DFT results

Q: What does r2SCAN give for ScPd8Te2 [Immm, no. 71]?
A: The convex hull distance ΔE_hull is 47 meV per atom, the atomization energy per atom is 4.23 eV/atom, the density of states at the Fermi level is 0.59 per eV per atom, the unrenormalized Sommerfeld coefficient γ0 is 15.3 mJ/(mol K²), the volumetric mass density is 10.08 g/cc and the formation energy per atom including spin-orbit coupling is -0.460 eV/atom.

Task: estimate the r2SCAN result for Y12Al7P [I4/mcm, no. 140].
Answer: convex hull distance ΔE_hull 3 meV per atom, atomization energy per atom 4.43 eV/atom, density of states at the Fermi level 0.47 per eV per atom, unrenormalized Sommerfeld coefficient γ0 22.2 mJ/(mol K²) and volumetric mass density 4.13 g/cc

Q: What does r2SCAN give for La3Ga11 [Immm]?
A: The convex hull distance ΔE_hull is 32 meV per atom, the atomization energy per atom is 3.64 eV/atom, the density of states at the Fermi level is 0.27 per eV per atom, the unrenormalized Sommerfeld coefficient γ0 is 8.8 mJ/(mol K²) and the volumetric mass density is 6.82 g/cc.

Q: What does PBEsol+DMFT give for L12 PtNi3 [Pm-3m] (+2% biaxial strain in the (111) plane, other dimensions held)?
A: The Sommerfeld coefficient is 43.68 mJ/(mol K²).

Task: estimate the PBEsol+DMFT result for WRu2Ni [P4/mmm, no. 123].
Answer: Sommerfeld coefficient 6.596 mJ/(mol K²)

Q: What does PBEsol give for CoIn4 [Pm-3m, no. 221]?
A: The lowest ω_opt(Γ) (< 0 if imaginary) is 40.43 cm⁻¹, the directionally averaged linear coefficient of thermal expansion (CTE) at room temperature is 11.19 ppm/°C, the Grüneisen constant γ at room temperature is 1.280, the heat capacity at room temperature under constant pressure is 123.50 J/(mol K) and the S(298.15 K) is 246.00 J/(mol K).

Q: What does r2SCAN give for La6RuAg2 [P21/c, no. 14]?
A: The convex hull distance ΔE_hull is 42 meV per atom, the atomization energy per atom is 4.17 eV/atom, the density of states at the Fermi level is 0.94 per eV per atom, the unrenormalized Sommerfeld coefficient γ0 is 19.89 mJ/(mol K²) and the volumetric mass density is 6.84 g/cc.

Q: What does r2SCAN give for Y3Fe2Ge7 [Cmmm, no. 65]?
A: The convex hull distance ΔE_hull is 60 meV per atom, the atomization energy per atom is 4.55 eV/atom, the density of states at the Fermi level is 0.49 per eV per atom, the unrenormalized Sommerfeld coefficient γ0 is 13.8 mJ/(mol K²) and the volumetric mass density is 6.62 g/cc.

Task: estimate the PBEsol+DMFT at 600 K with a fixed double counting result for Ti9N [R-3m, no. 166] (double counting: fixed, bands: pbesol, kelvin: 600).
Answer: magnetic-ion contribution to the states at the poorer edge of the DMFT gap (0 if there is no gap or a wide band sets it) 0.00 % and electronic heat capacity coefficient by DMFT 46 mJ/(mol K²)

Q: What does r2SCAN give for Hf2TcIr [Fm-3m, no. 225]?
A: The convex hull distance ΔE_hull is 0.0 meV per atom, the atomization energy per atom is 7.45 eV/atom, the density of states at the Fermi level is 0.15 per eV per atom, the unrenormalized Sommerfeld coefficient γ0 is 1.40 mJ/(mol K²), the volumetric mass density is 15.66 g/cc and the formation energy per atom including spin-orbit coupling is -0.938 eV/atom.

Task: estimate the r2SCAN+U result for K4TlNp3O12 [Im-3m, no. 229].
Answer: convex hull distance ΔE_hull 23 meV per atom, density of states at the Fermi level 0.02 per eV per atom, unrenormalized Sommerfeld coefficient γ0 1.2 mJ/(mol K²) and volumetric mass density 6.60 g/cc

Task: estimate the r2SCAN result for FePt2Sn4 [R-3m, no. 166].
Answer: convex hull distance ΔE_hull 51 meV per atom, atomization energy per atom 4.48 eV/atom, density of states at the Fermi level 0.41 per eV per atom, unrenormalized Sommerfeld coefficient γ0 6.72 mJ/(mol K²), volumetric mass density 10.42 g/cc and formation energy per atom including spin-orbit coupling -0.309 eV/atom

Q: What does r2SCAN give for LaY2ZrO [P4/mmm, no. 123]?
A: The convex hull distance ΔE_hull is 122 meV per atom, the atomization energy per atom is 5.31 eV/atom, the density of states at the Fermi level is 0.98 per eV per atom, the unrenormalized Sommerfeld coefficient γ0 is 11.50 mJ/(mol K²) and the volumetric mass density is 5.92 g/cc.

Task: estimate the PBEsol result for In3As2Sb [I-4m2, no. 119].
Answer: lowest ω_opt(Γ) (< 0 if imaginary) 39.02 cm⁻¹, directionally averaged linear coefficient of thermal expansion (CTE) at room temperature 5.218 ppm/°C, Grüneisen constant γ at room temperature 0.603, heat capacity at room temperature under constant pressure 144.06 J/(mol K) and S(298.15 K) 246.66 J/(mol K)

Task: estimate the PBEsol+DMFT result for TiO [P-62m, no. 189] (ε_biax = -0.8% in the (10-10) plane).
Answer: Sommerfeld coefficient 0.530 mJ/(mol K²)

Task: estimate the PBEsol+DMFT result for Cu2SiS4 [I-42m] (on the lattice of Cu2SiSe4).
Answer: Sommerfeld coefficient 22.512 mJ/(mol K²)

Q: What does r2SCAN give for Zr2Ni2Si [C2/c, no. 15]?
A: The convex hull distance ΔE_hull is 67 meV per atom, the atomization energy per atom is 5.75 eV/atom, the density of states at the Fermi level is 0.84 per eV per atom, the unrenormalized Sommerfeld coefficient γ0 is 9.90 mJ/(mol K²) and the volumetric mass density is 7.08 g/cc.

Task: estimate the r2SCAN result for Gd2O3 [Ia-3].
Answer: molar heat capacity at constant volume at 50 K 19.5 J/(mol K), molar heat capacity at constant volume at 100 K 48.0 J/(mol K), molar heat capacity at constant volume at 200 K 87.0 J/(mol K), molar heat capacity at constant volume at 298 K 104.0 J/(mol K), molar heat capacity at constant volume at 600 K 119.0 J/(mol K) and molar heat capacity at constant volume at 1000 K 122.5 J/(mol K)
Experimentally, it has a heat capacity of 106.7 J/(mol K) (298.15 K).

Task: estimate the r2SCAN result for MgTa3Ru4 [Pmmm, no. 47].
Answer: convex hull distance ΔE_hull 36 meV per atom, atomization energy per atom 6.79 eV/atom, density of states at the Fermi level 0.37 per eV per atom, unrenormalized Sommerfeld coefficient γ0 6.96 mJ/(mol K²), volumetric mass density 13.07 g/cc and formation energy per atom including spin-orbit coupling -0.456 eV/atom

Q: What does r2SCAN give for SrVTeO6 [P-31c]?
A: The 50 K vibrational entropy is 14.4 J/(mol K), the 100 K vibrational entropy is 48.6 J/(mol K), the 200 K vibrational entropy is 117.0 J/(mol K), the 298 K vibrational entropy is 176.4 J/(mol K), the 600 K vibrational entropy is 309.6 J/(mol K) and the 1000 K vibrational entropy is 418.5 J/(mol K).

Task: estimate the PET-OMAD-S (machine-learned potential) result for ScAgSe2 [P-3m1, no. 164].
Answer: S(298.15 K) 162.16 J/(mol K)

Q: What does r2SCAN give for Sr2LuNbO6 double perovskite?
A: The molar heat capacity at constant volume at 50 K is 42 J/(mol K), the molar heat capacity at constant volume at 100 K is 102 J/(mol K), the molar heat capacity at constant volume at 200 K is 172 J/(mol K), the molar heat capacity at constant volume at 298 K is 204 J/(mol K), the molar heat capacity at constant volume at 600 K is 236 J/(mol K) and the molar heat capacity at constant volume at 1000 K is 244 J/(mol K).

Q: What does r2SCAN give for Pd3AgGa2 [P4/mmm, no. 123]?
A: The convex hull distance ΔE_hull is 49 meV per atom, the atomization energy per atom is 3.97 eV/atom, the density of states at the Fermi level is 0.29 per eV per atom, the unrenormalized Sommerfeld coefficient γ0 is 4.14 mJ/(mol K²) and the volumetric mass density is 10.46 g/cc.

Q: What does r2SCAN+rVV10 give for (HNO3)(XeF2) [Pnma, no. 62]?
A: The 50 K vibrational entropy is 32.0 J/(mol K), the 100 K vibrational entropy is 78.4 J/(mol K), the 200 K vibrational entropy is 146.4 J/(mol K), the 298 K vibrational entropy is 194.4 J/(mol K), the 600 K vibrational entropy is 298.4 J/(mol K) and the 1000 K vibrational entropy is 386.4 J/(mol K).